With r²SCAN with HSE06 band edges, we obtain for a V_{O} center in zircon-type HoAsO4 (remark: further charges may be stable) a zero-phonon line for electron capture in charge state +2 of 3.78 eV, a Franck–Condon shift for electron capture at charge +2 of 3.24 eV, a mean phonon energy E_ph for capture of an electron by the +2 charge state of 27 meV, a lower limit on the Huang–Rhys factor for electron capture by a center of charge +2 of 120.1 and a classical CC-diagram barrier to nonradiative electron trapping by a defect of charge +2 of 0.02 eV.